Task: estimate the MACE-MPA-0 (machine-learned potential) result for ZrCoP (F-43m).
Answer: cell volume 184.3 Å³, number of atoms in the cell 12 and volume per atom 15.35 Å³

Q: What does DFT (PBEsol) give for orthorhombic B3 Be1 Co3 Ni1 (No. 26)?
A: The cell volume is 124.6 Å³, the number of atoms in the cell is 16 and the volume per atom is 7.790 Å³.

Task: estimate the r2SCAN+rVV10 result for monoclinic Ge3 Li6 Pt8 Rh4 Si3 (No. 12).
Answer: cell volume 618.2 Å³ and number of formula units Z 2

Q: What does DFT (PBEsol) give for trigonal Hf1 Lu1 Nb1 O6 (No. 163)?
A: The cell volume is 227.7 Å³ and the number of formula units Z is 2.

Q: What does DFT (PBEsol) give for monoclinic Ag1 As1 O3 (No. 12)?
A: The cell volume (20 atoms) is 243.0 Å³.

Q: What does DFT (r2SCAN) give for monoclinic Ca1 Cu2 Se3 Si1 Te1 (No. 8)?
A: The cell volume (16 atoms) is 385.8 Å³.

Task: estimate the DFT (r2SCAN) result for Nb2PdGa3 (P63/mmc).
Answer: cell volume 185.0 Å³, number of atoms in the cell 12 and volume per atom 15.42 Å³

Task: estimate the DFT (PBEsol) result for tetragonal Al2 Ge1 N4 Zn1 (No. 121).
Answer: cell volume (16 atoms) 174.0 Å³

Task: estimate the DFT (PBE) result for LaIrGe (P213).
Answer: cell volume (Z = 4) 279.7 Å³ and volume per atom 23.31 Å³

Task: estimate the optPBE-vdW result for tetragonal Ac1 Ba1 I1 O2 (No. 107).
Answer: cell volume (Z = 2) 277.3 Å³

Q: What does r2SCAN-L give for HgGeTeO6 (P312)?
A: The cell volume is 113.4 Å³ and the number of atoms in the cell is 9.

Task: estimate the PET-MAD-S 1.6 (machine-learned potential) result for orthorhombic ordered Sn0.5Ge0.25Si0.25 (No. 25).
Answer: cell volume 111.9 Å³ and number of atoms in the cell 4

Task: estimate the DFT (r2SCAN) result for hexagonal B2 Co1 Ir1 (No. 187).
Answer: cell volume (Z = 1) 37.20 Å³

Task: estimate the DFT (PBEsol) result for tetragonal ordered Hf0.5Zr0.5Sn0.5Ge0.5O4 (No. 82).
Answer: cell volume 259.7 Å³ and number of atoms in the cell 24

Q: What does DFT (PBEsol) give for orthorhombic K1 O3 Ta1 (No. 65)?
A: The cell volume (Z = 4) is 266.1 Å³.

Task: estimate the DFT (PBEsol) result for Ba2PbZr3O9 (C2).
Answer: cell volume 438.4 Å³ and number of formula units Z 2

Task: estimate the DFT (r2SCAN) result for orthorhombic As4 P2 Pd3 (No. 29).
Answer: cell volume 646.9 Å³ and number of formula units Z 4

Task: estimate the rev-vdW-DF2 result for tetragonal Al4 Cu1 Pt1 (No. 123).
Answer: cell volume (6 atoms) 101.6 Å³

Q: What does DFT (PBE) give for rock-salt HfC?
A: The cell volume (Z = 4) is 101.1 Å³.

Task: estimate the DFT (r2SCAN) result for L10 PdCd.
Answer: cell volume 34.03 Å³ and number of atoms in the cell 2

Q: What does r2SCANh give for cubic Lu2 Mg1 O4 (No. 227)?
A: The cell volume is 754.9 Å³ and the number of formula units Z is 8.

Q: What does DFT (r2SCAN) give for tetragonal Pb2 Pd1 (No. 140)?
A: The cell volume (12 atoms) is 281.9 Å³.

Task: estimate the DFT (PBE) result for trigonal Ge2 Pt3 Si1 Ti3 (No. 156).
Answer: cell volume (9 atoms) 158.7 Å³

Q: What does DFT (r2SCAN) give for trigonal C3 N3 S2 Ti8 (No. 164)?
A: The cell volume is 176.0 Å³ and the number of atoms in the cell is 16.